DFT results

crystal & symmetry & system & theory & result \\
\hline
K$_5$Pr$_4$Si$_4$O$_{16}$F & I-4, #82 & 600 K & r2SCAN meta-GGA & lattice thermal conductivity along the a axis 1.2 W m-1 K-1; b-axis lattice thermal conductivity 1.2 W m-1 K-1; κ$_{ph}$ ∥ c 1.5 W m-1 K-1 \\
MgFeTi4O10 & Amm2 & at 600 K & r²SCAN+U & phononic part of the thermal conductivity 4.1 W m-1 K-1; lattice thermal conductivity κ$_l$ in the absence of isotopic disorder 4.1 W m-1 K-1; lattice thermal conductivity κ$_L$ for 100 nm grains 3.3 W m-1 K-1; lattice thermal diffusivity (D$_{lat}$) 1.2 mm²/s; volumetric heat capacity at constant volume 3.31 MJ/(m³ K); mode-heat-capacity-weighted average anharmonic linewidth as a percentage of frequency 6.9 \\
Mg2MnWO6 & R3 & T = 600 K & r²SCAN+U & phononic part of the thermal conductivity 3.0 W m-1 K-1; lattice thermal conductivity κ$_l$ in the absence of isotopic disorder 3.1 W m-1 K-1; lattice thermal conductivity κ$_L$ for 100 nm grains 2.4 W m-1 K-1; lattice thermal diffusivity (D$_{lat}$) 0.87 mm²/s; volumetric heat capacity at constant volume 3.51 MJ/(m³ K); mode-heat-capacity-weighted average anharmonic linewidth as a percentage of frequency 4.6 \\
SrScAsH$_2$ & Cmcm, #63 & 600 K & r2SCAN meta-GGA & phononic part of the thermal conductivity 4.7 W m-1 K-1; lattice thermal conductivity κ$_l$ in the absence of isotopic disorder 4.7 W m-1 K-1; lattice thermal conductivity κ$_L$ for 100 nm grains 3.8 W m-1 K-1; lattice thermal diffusivity (D$_{lat}$) 2.2 mm²/s; volumetric heat capacity at constant volume 2.10 MJ/(m³ K); mode-heat-capacity-weighted average anharmonic linewidth as a percentage of frequency 3.4 \\
Ba$_2$Y$_3$Si$_2$O$_8$F$_5$ & Pba2, #32 & 600 K & r2SCAN meta-GGA & lattice thermal conductivity along the a axis 1.2 W m-1 K-1; b-axis lattice thermal conductivity 1.2 W m-1 K-1; κ$_{ph}$ ∥ c 0.93 W m-1 K-1 \\
SmBi$_2$O$_4$I & P4/mmm, #123 & 600 K & r2SCAN meta-GGA & phononic part of the thermal conductivity 2.6 W m-1 K-1; lattice thermal conductivity κ$_l$ in the absence of isotopic disorder 2.6 W m-1 K-1; lattice thermal conductivity κ$_L$ for 100 nm grains 2.3 W m-1 K-1; lattice thermal diffusivity (D$_{lat}$) 1.2 mm²/s; volumetric heat capacity at constant volume 2.10 MJ/(m³ K); mode-heat-capacity-weighted average anharmonic linewidth as a percentage of frequency 6.9 \\
YPSe$_3$S & P-1, #2 & 300 K & r²SCAN+rVV10 & lattice thermal conductivity along the a axis 2.7 W m-1 K-1; b-axis lattice thermal conductivity 2.0 W m-1 K-1; κ$_{ph}$ ∥ c 0.83 W m-1 K-1 \\
Ni$_3$P$_2$Se$_8$ & P-3m1, #164 & 600 K & r²SCAN+rVV10 & phononic part of the thermal conductivity 0.90 W m-1 K-1; lattice thermal conductivity κ$_l$ in the absence of isotopic disorder 0.91 W m-1 K-1; lattice thermal conductivity κ$_L$ for 100 nm grains 0.74 W m-1 K-1; lattice thermal diffusivity (D$_{lat}$) 0.53 mm²/s; volumetric heat capacity at constant volume 1.71 MJ/(m³ K); mode-heat-capacity-weighted average anharmonic linewidth as a percentage of frequency 3.6 \\